First-principles data

When Fe3Sn4 [C2/m] is calculated with DFT-PBEsol, the current weighted mean free path at 300 K is 3.3 nm and the size of the currents spin polarisation is 0.0 %.